Within r2SCAN meta-GGA, ScIn4N5 (space group F-43m) is found to have a volume of the unit cell of 800.8 Å³ and a number of formula units Z of 4.
Within r2SCAN+rVV10, Na2CdSnCl6 (space group R3, No. 146) is found to have a volume of the unit cell (hexagonal axes) of 769.5 Å³, a number of atoms in the cell of 30 and a volume per atom of 25.65 Å³.
Ti2MoPd (space group Fm-3m) was studied in r2SCAN meta-GGA, where its volume of the unit cell equals 246.0 Å³ and its number of atoms in the cell equals 16.
CaF2-type CoSi2 was studied in rev-vdW-DF2, where its volume of the unit cell (Z = 4) equals 153.4 Å³.
cubic VC was studied in DFT (PBE), where its volume of the unit cell (Z = 4) equals 71.67 Å³.
HfNb2N3 (space group P-3m1, No. 164) was studied in DFT (PBEsol), where its volume of the unit cell (6 atoms) equals 64.63 Å³ and its volume per atom equals 10.77 Å³.
Within DFT (PBEsol), TeSe3 (space group R-3c) is found to have a volume of the unit cell (hexagonal axes) of 563.9 Å³ and a number of formula units Z of 6.
Within r2SCAN meta-GGA, TaPd5Zn4 (space group P4/mmm) is found to have a volume of the unit cell (10 atoms) of 143.5 Å³ and a volume per atom of 14.35 Å³.
Within DFT-LDA, Rb2K2AuBr2Cl (space group P2/m) is found to have a volume of the unit cell of 270.4 Å³ and a number of atoms in the cell of 8.
Within r2SCAN meta-GGA, PaBeC (space group Cmcm, No. 63) is found to have a volume of the unit cell (12 atoms) of 173.5 Å³.
LiO8 (space group Cm, No. 8) was studied in BEEF-vdW, where its volume of the unit cell equals 207.4 Å³, its number of atoms in the cell equals 18 and its volume per atom equals 11.52 Å³.
Within r2SCAN meta-GGA, Zn2Si2O3(PO4)2 (space group P1) is found to have a volume of the unit cell (17 atoms) of 217.3 Å³.
Within BEEF-vdW, NaLiS2 (space group P-6m2, No. 187) is found to have a volume of the unit cell of 82.70 Å³ and a number of formula units Z of 1.
HfZn2Ga (space group P4/mmm, No. 123) was studied in r2SCAN+rVV10, where its volume of the unit cell (Z = 1) equals 63.20 Å³ and its volume per atom equals 15.80 Å³.
CrCuTe2 (space group P4/mmm, No. 123) was studied in PET-OMat-S (machine-learned potential), where its volume of the unit cell (4 atoms) equals 88.25 Å³ and its volume per atom equals 22.06 Å³.
Pd2CuAg (space group R3m, No. 160) was studied in r2SCAN meta-GGA, where its volume of the unit cell (hexagonal axes, Z = 3) equals 176.4 Å³.
TaS (space group P6_3/mmc, No. 194) was studied in DFT-LDA, where its volume of the unit cell (4 atoms) equals 59.19 Å³.
MgSiP2O8 (space group Amm2) was studied in DFT (PBEsol), where its volume of the unit cell (24 atoms) equals 246.4 Å³.
Zr3Rh2Ga4 (space group P-6) was studied in rVV10, where its volume of the unit cell equals 160.0 Å³ and its number of atoms in the cell equals 9.
CaNd2Al2O7 (space group I4/mmm, No. 139) was studied in HSE06 hybrid DFT, where its volume of the unit cell (24 atoms) equals 273.4 Å³ and its volume per atom equals 11.39 Å³.
orthorhombic perovskite BaTiO3 was studied in rigid-ion Morse (force field) (remark: doubtful), where its volume of the unit cell equals 128.2 Å³, its number of formula units Z equals 2 and its volume per atom equals 12.82 Å³.
MoCu2B4 (space group Immm, No. 71) was studied in PET-OMat-S (machine-learned potential), where its volume of the unit cell equals 125.5 Å³ and its number of formula units Z equals 2.
Within DFT (PBEsol), AgHg2InS4 (space group Cm, No. 8) is found to have a volume of the unit cell of 393.9 Å³ and a number of formula units Z of 2.
Within r2SCAN+D3, Ca2(OH)4·3H2O (space group C2) is found to have a volume of the unit cell (38 atoms) of 341.6 Å³ and a volume per atom of 8.990 Å³.